According to PBEsol, RbKZnSe in F$\bar{4}$3m, #216 (in the RbKZnTe lattice) has a G$_{VRH}$ of 5.77 GPa, a Young's modulus E in the Hill approximation of 14.45 GPa, a second-order elastic constant C$_{11}$ of 18.24 GPa, a second-order elastic constant C$_{12}$ of 5.43 GPa and a second-order elastic constant C$_{44}$ of 5.38 GPa. At the PET-OMAD-S (machine-learned potential) level, Ba$_2$SrSO$_6$ in Fm$\bar{3}$m, #225 shows a G$_{VRH}$ of 64.32 GPa, a Young's modulus E in the Hill approximation of 163.6 GPa, an isotropic Poisson ratio (VRH) of 0.272, a polycrystalline longitudinal sound velocity of 5.833 km s⁻¹, a transverse wave speed c$_T$ in a polycrystalline solid of 3.264 km s⁻¹ and a Debye temperature (elastic) of 454.4 K. At the PBEsol level, Hg$_3$S$_2$Se in P3m1, #156 shows a G$_{VRH}$ of 14.91 GPa, a Young's modulus E in the Hill approximation of 41.13 GPa, a second-order elastic constant C$_{11}$ of 82.20 GPa, a second-order elastic constant C$_{12}$ of 46.36 GPa, a second-order elastic constant C$_{13}$ of 41.22 GPa and a second-order elastic constant C$_{33}$ of 89.29 GPa. According to PET-OMAD-S (machine-learned potential), Sr2IrPt3In4 in P-4m2 (on the lattice of Sr2IrPt3Al4) has a G$_{VRH}$ of 16.77 GPa, a Young's modulus E in the Hill approximation of 48.82 GPa, a second-order elastic constant C$_{11}$ of 200.1 GPa, a second-order elastic constant C$_{12}$ of 170.7 GPa, a second-order elastic constant C$_{13}$ of 212.5 GPa and a second-order elastic constant C$_{33}$ of 267.1 GPa.